CaGeP2 [C2/c] was studied in r²SCAN, where its electron mass (at 13° from a) equals 0.39 m_e, its electron mass (along b) equals 0.48 m_e and its electron mass (at 13° from the normal to the ab plane) equals 4.5 m_e. C12H16AgClN4O6 [No. 114] was studied in r²SCAN+rVV10, where its electron mass (in the ab plane) equals 6.6 m_e and its electron mass (along c) equals 26 m_e. Within r²SCAN+U, MnMgF5 [No. 14] is found to have an electron mass (along a) of 5.4 m_e. Sn2Ti3O10 [No. 35] was studied in r²SCAN, where its electron mass (along c) equals 0.90 m_e, its electron mass (along b) equals 0.95 m_e and its electron mass (along a) equals 2.5 m_e. Within r²SCAN+U, manganese(III) oxide [No. 15] is found to have an electron mass (at 17° from the normal to the bc plane) of 0.96 m_e, an electron mass (at 17° from c) of 4.8 m_e and an electron mass (along b) of 8.0 m_e. DyTb2Tl3Se6 [No. 12] was studied in r²SCAN+rVV10, where its electron mass (along a) equals 0.49 m_e, its electron mass (along b) equals 0.51 m_e and its electron mass (normal to the ab plane) equals 4.8 m_e. Within r²SCAN+rVV10, C8H9N3O2S2 [No. 2] is found to have an electron mass (at 9° from b) of 5.7 m_e, an electron mass (at 18° from [101]) of 14 m_e and an electron mass (at 11° from [10−1]) of 19 m_e. Within r²SCAN+U, Sr2VMoO6 [Cmme] is found to have an electron mass (along a) of 0.24 m_e, an electron mass (along b) of 2.8 m_e and an electron mass (along c) of 3.3 m_e. MnZnMg2O4 [No. 121] was studied in r²SCAN+U, where its electron mass (in the ab plane) equals 0.33 m_e and its electron mass (along c) equals 0.34 m_e. Sr2ScWO6 [P21/c] was studied in r²SCAN+U, where its electron mass (along b) equals 0.53 m_e, its electron mass (at 2° from a) equals 0.71 m_e and its electron mass (at 2° from the normal to the ab plane) equals 13 m_e. LiVP2O7 [P21] was studied in r²SCAN+U, where its electron mass (at 8° from a) equals 13 m_e and its electron mass (along b) equals 20 m_e. Within r²SCAN+rVV10, cesium tetrabromocuprate [No. 62] is found to have an electron mass (along c) of 12 m_e and an electron mass (along b) of 40 m_e.